DFT results

| Compound | Symmetry | Functional | Reflectance trough wavelength [nm] | Reflectivity at the dip wavelength [%] |
|---|---|---|---|---|
| BaRh3In2 | P6/mmm | DFT (r2SCAN) | 700 | 53 |
| rhombohedral Mg1 Sc2 Y1 Zn4 | R-3m | DFT (r2SCAN) | 410 | 48 |
| orthorhombic Ca2 Sn3 | Cmce | DFT (r2SCAN) | 560 | 51 |
| monoclinic La1 Si2 | C2/m | DFT (r2SCAN) | 400 | 45 |
| tetragonal Hf2 Rh1 | I4/mmm | DFT (r2SCAN) | 420 | 47 |
| trigonal As2 La1 Pd2 Y1 | P-3m1 | DFT (r2SCAN) | 430 | 37 |
| Ti2NiPt | Pmmn | DFT (r2SCAN) | 530 | 51 |
| monoclinic Ge1 Sc1 Zn11 | C2/m | DFT (r2SCAN) | 720 | 67 |